Cd4Te2SeS (I-42m, No. 121) by r²SCAN+rVV10 -> bulk modulus 50 GPa